DFT results

Compound, Symmetry, Case, Functional, Net magnetic moment [μB/atom]
Fe₂Ni₂Pd, "P4/mbm, No. 127", "(100) surface, t_film = 6.7 Å", DFT-PBEsol, 1.53